At the MACE-MPA-0 (machine-learned potential) level, RhFeCrGe (F-43m, #216) shows a volume of the unit cell (16 atoms) of 210.2 Å³ and a volume per atom of 13.14 Å³.

According to PET-OMat-S (machine-learned potential), Al5Cu3 (P-6m2, #187) has a cell volume (8 atoms) of 114.2 Å³.

At the PBE level, AlInScN3 (Cc, #9) shows a volume of the unit cell of 324.0 Å³ and a number of atoms in the cell of 24.

According to PET-OMat-S (machine-learned potential), PdPtCo2 (Pmmm, #47) has a unit cell volume (4 atoms) of 53.49 Å³ and a volume per atom of 13.37 Å³.

According to PBEsol, BiK3Te4 (I-43m, #217) has a cell volume (16 atoms) of 587.4 Å³.

At the r2SCAN level, Ruddlesden–Popper TiLaNaO4 shows a volume of the unit cell of 185.1 Å³ and a number of formula units Z of 2.

According to r2SCAN, PdSi6 (P-3m1, #164) has a unit cell volume of 1340 Å³ and a number of atoms in the cell of 70.

At the PET-MAD-S 1.6 (machine-learned potential) level, Cu3Au-type PbPd3 shows a volume of the conventional unit cell (Z = 1) of 67.93 Å³.

At the r2SCAN level, CrPdO2 delafossite shows a cell volume (hexagonal axes, 12 atoms) of 133.9 Å³.

According to HSE06, Pd4TiHfO12 (C2/m, #12) has a cell volume V of 381.7 Å³ and a number of formula units Z of 2.

At the r²SCAN+D3(BJ)-ATM level, delafossite CuScO2 (R-3m, #166) shows a unit cell volume (hexagonal axes, 12 atoms) of 151.3 Å³.

According to PET-OMat-S (machine-learned potential), NiCoB2 (Amm2, #38) has a cell volume V of 63.32 Å³ and a number of formula units Z of 2.